DFT results

PET-OMat-S (machine-learned potential) predicts that CMn2P2Sr2 [C2/m, no. 12] has a unit cell volume of 251.1 Å³ and a number of formula units Z of 2.